Calculated properties

[r2SCAN meta-GGA] hexagonal NbP [No. 187]: wavelength (dip in reflectance) = 410 nm, reflectance (dip in reflectance) = 44 %